Calculated properties

## BaRu₃Ge₂ in P6/mmm
r2SCAN results
total spin moment: 0.00 μB per formula unit

## α-cadmium(II) sulfate
r2SCAN results
total spin moment: 0.00 μB per formula unit

## Na₂Li₂P₂S₆ in C2/m
r2SCAN results
magnetic moment per formula unit: 0.00 μB

## Rh₃Tl₂Pb in P6/mmm
PBEsol results
magnetic moment per formula unit: 0.00 μB

## YRu₂Li₃ in P6/mmm
PBEsol results
remark: another spin order may be lower
total magnetic moment: 0.50 μB/formula unit

## P₄S₁₄ in P1̄
r2SCAN+D4 results
total magnetic moment: 0.00 μB per formula unit

## Pd₅Pt₂Ag₂ in P1̄
r2SCAN results
total magnetic moment: 1.73 μB/formula unit

## delafossite CuRhO₂
r2SCAN results
total magnetic moment per formula unit: 0.00 μB

## ZnScNb₂N₅ in Cm
r2SCAN results
net magnetic moment: 0.00 μB/formula unit

## CoSc6N4 in I4/mmm
r2SCAN results
remark: the magnetic order is undecided
magnetic moment: 0.34 μB/formula unit

## PmTiSbO6 in P312
r2SCAN results
remark: 4f moments left out
magnetic moment per formula unit: 0.00 μB

## CaMnTeSO₈ in P3m1
DD-r2SCANH results
remark: another spin order may be lower
net moment: 5.00 μB/formula unit

## BeBPO₄F₂ in Fdd2
r2SCAN0 results
magnetic moment: 0.00 μB/formula unit

## Mg₃SeS₂ in Cc
HSE06 results
magnetic moment per formula unit: 0.00 μB

## MnPd2As in Fm-3m
r2SCAN results
net moment per formula unit: 4.38 μB

## Y₂NiF₈ in C2/m
PBEsol+U results
remark: other calculations of this phase find no net moment
total spin moment per formula unit: 2.00 μB